{"compound": "MgNi2H3", "space_group": "Cmce", "method": "DFT-r2SCAN", "mean reaction energy for full H2 release [eV per molecule]": 0.47, "theoretical weight loss on complete H2 release [%]": 2.09}